Simulation summary

C9H12N2O2S in P21 was studied in HSE06, where its computed energy gap equals 5.19 eV.